Calculated properties

compound	space group	method	magnitude of the Ni spin magnetic moment with spin-orbit coupling [μ_B]
monoclinic Au2NiGeO4	P2/m, no. 10	r2SCAN+U	1.68